Calculated properties

| crystal | space group | functional | result |
|---|---|---|---|
| CaPbFeNbO₆ | R3 | r2SCAN+U | largest atomic moment 3.98 μB; magnetisation 0.00 T; lead of parallel spins over the best other order -19 meV per magnetic atom |
| Ag₃Ru₂Sb(SO₄)₆ | C2 | r2SCAN+U | largest atomic moment 0.67 μB; magnetisation 0.00 T; lead of parallel spins over the best other order -3 meV per magnetic atom |
| Mg₂V₅O₈ | P4₂/mmc | r2SCAN+U | largest atomic moment 1.99 μB; magnetisation 0.00 T; size of the spin polarisation at Fermi level 0.00 %; lead of parallel spins over the best other order -181 meV per magnetic atom |
| TlOsO₃ | P3̄1c | r²SCAN | largest atomic moment 1.15 μB; magnetisation 0.00 T |